HSE06 + SOC predicts that CB electrons in SnAg2Te2Se in Cmc21, orthorhombic has a maximum S²σ/τ at room temperature of 3.9 ×10¹⁰ W/(m K² s), a maximum S²σ/τ at 600 K of 9.8 ×10¹⁰ W/(m K² s) and a maximum S²σ/τ at 900 K of 12 ×10¹⁰ W/(m K² s).
r2SCAN + SOC predicts that positive charge carriers (holes) in FeTaP in Pnma, orthorhombic (remark: The undoped crystal's own electrons and holes change the coefficient by 10 μV/K or more up to 10²¹ per cm³ at 300 K, up to 10²¹ at 600 K and up to 10²¹ at 900 K, and the second set's often at heavier doping and lower temperature too. Those values, of which some even have their sign reversed, hang on the overlap, and on giving electrons and holes the same relaxation time. r2SCAN can close a real gap. HSE06 gives these bands no gap) has a maximum S²σ/τ at 900 K of 0.0052 ×10¹⁰ W/(m K² s).
r2SCAN + SOC gives positive charge carriers (holes) in KSbB2O6 in Cc, monoclinic (remark: The holes are so heavy that they may hop rather than move in bands, which the calculation assumes) a maximum S²σ/τ at room temperature of 8.9 ×10¹⁰ W/(m K² s), a maximum S²σ/τ at 600 K of 11 ×10¹⁰ W/(m K² s) and a maximum S²σ/τ at 900 K of 11 ×10¹⁰ W/(m K² s).
HSE06 + SOC predicts that positive charge carriers (holes) in MoInO4F in C2/m, monoclinic (remark: The holes are so heavy that they may hop rather than move in bands, which the calculation assumes) has a maximum S²σ/τ at room temperature of 14 ×10¹⁰ W/(m K² s), a maximum S²σ/τ at 600 K of 19 ×10¹⁰ W/(m K² s) and a maximum S²σ/τ at 900 K of 18 ×10¹⁰ W/(m K² s).
HSE06 + SOC gives CB electrons in W2Sr3O9 in R-3c, rhombohedral (remark: The electrons are so heavy that they may hop rather than move in bands, which the calculation assumes) a maximum S²σ/τ at room temperature of 12 ×10¹⁰ W/(m K² s), a maximum S²σ/τ at 600 K of 12 ×10¹⁰ W/(m K² s) and a maximum S²σ/τ at 900 K of 13 ×10¹⁰ W/(m K² s).
HSE06 + SOC predicts that CB electrons in Sb2Se2S in R3m, rhombohedral has a maximum S²σ/τ at room temperature of 4.4 ×10¹⁰ W/(m K² s), a maximum S²σ/τ at 600 K of 22 ×10¹⁰ W/(m K² s) and a maximum S²σ/τ at 900 K of 49 ×10¹⁰ W/(m K² s).
HSE06 + SOC gives CB electrons in SnZnCu2Se3S in P1, triclinic a peak thermoelectric power factor per relaxation time at room temperature for a thermopower magnitude of 100 μV/K or more of 1.3 ×10¹⁰ W/(m K² s) and a peak thermoelectric power factor per relaxation time at 600 K for a thermopower magnitude of 100 μV/K or more of 4.0 ×10¹⁰ W/(m K² s).
r2SCAN + SOC gives CB electrons in ordered Ba0.875Sr0.125TiO3 in I4mm, tetragonal a maximum S²σ/τ at room temperature of 10 ×10¹⁰ W/(m K² s), a maximum S²σ/τ at 600 K of 24 ×10¹⁰ W/(m K² s) and a maximum S²σ/τ at 900 K of 37 ×10¹⁰ W/(m K² s).
r2SCAN + SOC gives positive charge carriers (holes) in α-arsenic telluride in C2/m, monoclinic (remark: The undoped crystal's own electrons and holes change the coefficient by 10 μV/K or more up to 10¹⁹ per cm³ at 600 K and up to 10²⁰ at 900 K, and the second set's often at heavier doping and lower temperature too. Those values, of which some even have their sign reversed, hang on the gap, and on giving electrons and holes the same relaxation time. r2SCAN usually makes a gap too narrow. HSE06 gives these bands a gap of 0.58 eV) a maximum S²σ/τ at room temperature of 13 ×10¹⁰ W/(m K² s), a maximum S²σ/τ at 600 K of 31 ×10¹⁰ W/(m K² s) and a maximum S²σ/τ at 900 K of 46 ×10¹⁰ W/(m K² s).
HSE06 + SOC gives electrons in KC6O3NH2Cl2 in P-1 (remark: The electrons are so heavy that they may hop rather than move in bands, which the calculation assumes) a maximum S²σ/τ at room temperature of 3.0 ×10¹⁰ W/(m K² s), a maximum S²σ/τ at 600 K of 2.7 ×10¹⁰ W/(m K² s) and a maximum S²σ/τ at 900 K of 2.1 ×10¹⁰ W/(m K² s).
r2SCAN + SOC gives CB electrons in ordered Cd0.5Zn0.5Se in P-4m2, tetragonal a maximum S²σ/τ at room temperature of 1.3 ×10¹⁰ W/(m K² s), a maximum S²σ/τ at 600 K of 3.6 ×10¹⁰ W/(m K² s) and a maximum S²σ/τ at 900 K of 6.5 ×10¹⁰ W/(m K² s).
HSE06 + SOC gives CB electrons in TiLaGe3 in P63/mmc, hexagonal a maximum S²σ/τ at room temperature of 2.3 ×10¹⁰ W/(m K² s), a maximum S²σ/τ at 600 K of 5.2 ×10¹⁰ W/(m K² s) and a maximum S²σ/τ at 900 K of 7.5 ×10¹⁰ W/(m K² s).
r2SCAN + SOC gives CB electrons in vanadium oxytrifluoride in P21/c, monoclinic (remark: The electrons are so heavy that they may hop rather than move in bands, which the calculation assumes) a maximum S²σ/τ at room temperature of 3.0 ×10¹⁰ W/(m K² s), a maximum S²σ/τ at 600 K of 2.0 ×10¹⁰ W/(m K² s) and a maximum S²σ/τ at 900 K of 1.6 ×10¹⁰ W/(m K² s).
r2SCAN + SOC predicts that electrons in HgS in P63/m (remark: The undoped crystal's own electrons and holes change the coefficient by 10 μV/K or more up to 10¹⁸ per cm³ at 300 K, up to 10¹⁹ at 600 K and up to 10¹⁹ at 900 K, and the second set's often at heavier doping and lower temperature too. Those values hang on the gap, and on giving electrons and holes the same relaxation time. r2SCAN usually makes a gap too narrow. HSE06 gives these bands a gap of 0.67 eV) has a maximum S²σ/τ at room temperature of 1.1 ×10¹⁰ W/(m K² s), a maximum S²σ/τ at 600 K of 2.9 ×10¹⁰ W/(m K² s) and a maximum S²σ/τ at 900 K of 5.5 ×10¹⁰ W/(m K² s).
r2SCAN + SOC gives CB electrons in K3CO3F in R-3c, rhombohedral a maximum S²σ/τ at room temperature of 3.2 ×10¹⁰ W/(m K² s), a maximum S²σ/τ at 600 K of 8.9 ×10¹⁰ W/(m K² s) and a maximum S²σ/τ at 900 K of 16 ×10¹⁰ W/(m K² s).
r2SCAN + SOC gives CB electrons in ordered Ba0.5Ca0.5Al2O4 in P-31m, trigonal a peak thermoelectric power factor per relaxation time at 900 K for a thermopower magnitude of 100 μV/K or more of 13 ×10¹⁰ W/(m K² s).
HSE06 + SOC gives CB electrons in CaMg2S3O12 in P63/m, hexagonal a maximum S²σ/τ at room temperature of 3.2 ×10¹⁰ W/(m K² s), a maximum S²σ/τ at 600 K of 8.7 ×10¹⁰ W/(m K² s) and a maximum S²σ/τ at 900 K of 14 ×10¹⁰ W/(m K² s).
r2SCAN + SOC predicts that positive charge carriers (holes) in BaMo2O12P2 in P21/c, monoclinic (remark: The holes are so heavy that they may hop rather than move in bands, which the calculation assumes) has a maximum S²σ/τ at room temperature of 8.7 ×10¹⁰ W/(m K² s), a maximum S²σ/τ at 600 K of 10 ×10¹⁰ W/(m K² s) and a maximum S²σ/τ at 900 K of 10 ×10¹⁰ W/(m K² s).
r2SCAN + SOC gives CB electrons in AuAsTeO6 in P-31c, trigonal (remark: The undoped crystal's own electrons and holes change the coefficient by 10 μV/K or more up to 10²⁰ per cm³ at 300 K, up to 10²⁰ at 600 K and up to 10²⁰ at 900 K, and the second set's often at heavier doping and lower temperature too. Those values, of which some even have their sign reversed, hang on the overlap, and on giving electrons and holes the same relaxation time. r2SCAN can close a real gap) a maximum S²σ/τ at room temperature of 0.83 ×10¹⁰ W/(m K² s), a maximum S²σ/τ at 600 K of 2.7 ×10¹⁰ W/(m K² s) and a maximum S²σ/τ at 900 K of 5.3 ×10¹⁰ W/(m K² s).
r2SCAN + SOC gives positive charge carriers (holes) in Al3BN4 in Cm, monoclinic a maximum S²σ/τ at room temperature of 12 ×10¹⁰ W/(m K² s), a maximum S²σ/τ at 600 K of 40 ×10¹⁰ W/(m K² s) and a maximum S²σ/τ at 900 K of 64 ×10¹⁰ W/(m K² s).
r2SCAN + SOC predicts that CB electrons in ordered Mg0.5Zn0.5Se in P3m1, trigonal has a maximum S²σ/τ at room temperature of 1.7 ×10¹⁰ W/(m K² s), a maximum S²σ/τ at 600 K of 13 ×10¹⁰ W/(m K² s) and a maximum S²σ/τ at 900 K of 34 ×10¹⁰ W/(m K² s).
HSE gives CB electrons in TaNdNaKO5 in P4/nmm, tetragonal a maximum S²σ/τ at room temperature of 4.4 ×10¹⁰ W/(m K² s), a maximum S²σ/τ at 600 K of 12 ×10¹⁰ W/(m K² s) and a maximum S²σ/τ at 900 K of 20 ×10¹⁰ W/(m K² s).
r2SCAN + SOC gives positive charge carriers (holes) in KCdN3O6 in R3, rhombohedral a maximum S²σ/τ at room temperature of 26 ×10¹⁰ W/(m K² s), a maximum S²σ/τ at 600 K of 45 ×10¹⁰ W/(m K² s) and a maximum S²σ/τ at 900 K of 58 ×10¹⁰ W/(m K² s).
r2SCAN + SOC predicts that CB electrons in NbInCa2O6 in P21/c, monoclinic has a maximum S²σ/τ at room temperature of 8.5 ×10¹⁰ W/(m K² s), a maximum S²σ/τ at 600 K of 20 ×10¹⁰ W/(m K² s) and a maximum S²σ/τ at 900 K of 24 ×10¹⁰ W/(m K² s).